Calculated properties

- HfV2O6 (Cm): HSE06 hybrid DFT magnitude of the largest V magnetic moment within atomic spheres 0.76 μB
- strontium cadmium manganese chloride SrCdMn2Cl8 (P2/m, #10): HSE06 hybrid DFT magnitude of the largest Mn magnetic moment within atomic spheres 4.51 μB
- Ag3PtCl6F2 (C2/m, #12): HSE06 hybrid DFT magnitude of the largest Ag magnetic moment within atomic spheres 0.37 μB, magnitude of the largest F magnetic moment within atomic spheres 0.12 μB
- potassium uranium oxide KU2O6 (F-43m, #216): HSE06 hybrid DFT magnitude of the largest U magnetic moment within atomic spheres 0.89 μB